Calculated properties

* CdTe (110)/AlP (110) interface: r²SCAN+rVV10 interfacial work of separation 0.58 J/m², shortest distance across the interface 2.48 angstrom, interface dipole potential step ΔV -0.50 eV
* rhombohedral InSe (0001)/YVO4 (100) interface: r²SCAN+rVV10 interfacial work of separation 0.277 J/m², shortest distance across the interface 3.07 angstrom, interface dipole potential step ΔV 0.0671 eV
* Rb2CaH4 (001)/PbClF (001) interface: r²SCAN+rVV10 interfacial work of separation 0.18 J/m², shortest distance across the interface 3.30 angstrom, interface dipole potential step ΔV -0.33 eV
* AlB2 (0001)/Lu (0001) interface: r²SCAN+rVV10 interfacial work of separation 4.53 J/m², shortest distance across the interface 2.35 angstrom
* Ta (110)/Dy2O3 (110) interface: r²SCAN+rVV10 (remark: this method failed a lab check: work of separation) interfacial work of separation 1.79 J/m²
* P6/mmm YSi2(10-10) on P4/mbm Mo3B2(100): r²SCAN+rVV10 interfacial work of separation 4.18 J/m², shortest distance across the interface 2.05 angstrom, contact potential difference Φ(YSi2) − Φ(Mo3B2) 0.695 eV
* P4/nmm BiOCl(001) on F-43m NbRuSb(100): r²SCAN+rVV10 interfacial work of separation 0.67 J/m², shortest distance across the interface 2.42 angstrom, interface dipole potential step ΔV 0.68 eV
* GaO2H (100)/Sr4P2O (101) interface: r²SCAN+rVV10 interfacial work of separation 0.728 J/m², shortest distance across the interface 2.12 angstrom, interface dipole potential step ΔV 0.946 eV
* RbHoS2 (0001)/rhombohedral Al2O3 (0001) interface: r²SCAN+rVV10 interfacial work of separation 0.483 J/m², shortest distance across the interface 2.51 angstrom, interface dipole potential step ΔV -2.68 eV
* NiSi (011)/HgCdO2 (100) interface: r²SCAN+rVV10 (remark: this method failed a lab check: work of separation) interfacial work of separation 2.04 J/m²
* I4/mcm W5Si3(100) on F-43m SiC(100): r²SCAN+rVV10 (remark: this method failed a lab check: work of separation) interfacial work of separation 3.70 J/m²
* AlInAs2 (001) [zincblende (100)]/SnO (001) interface: r²SCAN+rVV10 interfacial work of separation 0.26 J/m², shortest distance across the interface 3.40 angstrom, interface dipole potential step ΔV 0.50 eV
* Pd (111) in contact with scheelite-type HfGeO4 (001): r²SCAN+rVV10 (remark: this method failed a lab check: a work of adhesion's change between two substrates) interfacial work of separation 1.20 J/m², adhesion work (no more than twice the surface energy of the metal) 1.20 J/m², wetting angle θ 111 °
* Co (0001) in contact with rhombohedral trifluoride-type AlF3 (11−20): r²SCAN+rVV10 (remark: this method failed a lab check: a work of adhesion's change between two substrates) interfacial work of separation 0.29 J/m², adhesion work (no more than twice the surface energy of the metal) 0.29 J/m², wetting angle θ 153 °
* Fm-3m MgO(100) on Pm-3m CsPbBr3(100): r²SCAN+rVV10 interfacial work of separation 0.393 J/m², shortest distance across the interface 2.99 angstrom, interface dipole potential step ΔV 0.183 eV
* Fdd2 Ba3P4(110) on P-4m2 AlInAs2(100) [zincblende (110)]: r²SCAN+rVV10 interfacial work of separation 0.71 J/m², shortest distance across the interface 2.36 angstrom, interface dipole potential step ΔV -1.56 eV
* NdBO3 (011)/MgB9N (0001) interface: r²SCAN+rVV10 interfacial work of separation 1.03 J/m², shortest distance across the interface 2.03 angstrom, interface dipole potential step ΔV -1.74 eV
* Li2CeN2 (10-11)/SrY2O4 (100) interface, fit 2: r²SCAN+rVV10 interfacial work of separation 0.997 J/m², shortest distance across the interface 1.93 angstrom, interface dipole potential step ΔV 0.468 eV
* BiOCl (001)/Cu3NbSe4 (110) interface, fit 2: r²SCAN+rVV10 interfacial work of separation 0.358 J/m², shortest distance across the interface 2.27 angstrom, interface dipole potential step ΔV -0.479 eV
* AlInN2 (100) [wurtzite (11-20)]/SiGe (110) interface: r²SCAN+rVV10 interfacial work of separation 2.19 J/m², shortest distance across the interface 1.71 angstrom, interface dipole potential step ΔV -0.819 eV
* Ti2AlN (0001)/PaN (111) interface: r²SCAN+rVV10 interfacial work of separation 4.24 J/m², shortest distance across the interface 1.92 angstrom, contact potential difference Φ(Ti2AlN) − Φ(PaN) 0.390 eV
* K (110) in contact with anti-CdI2-type Ta2C (01−12): r²SCAN+rVV10 interfacial work of separation 0.95 J/m², adhesion work (no more than twice the surface energy of the metal) 0.26 J/m², wetting angle θ 0 °, interlayer distance at the interface 2.60 angstrom
* AgInO2 (01-12)/La2SiO5 (010) interface: r²SCAN+rVV10 interfacial work of separation 1.25 J/m², shortest distance across the interface 2.22 angstrom, interface dipole potential step ΔV 1.03 eV
* Pt(001) on SrHfO3(001) (orthorhombic perovskite structure): r²SCAN+rVV10 (remark: this method failed a lab check: a work of adhesion's change between two substrates) interfacial work of separation 1.68 J/m², adhesion work (no more than twice the surface energy of the metal) 1.68 J/m², wetting angle θ 109 °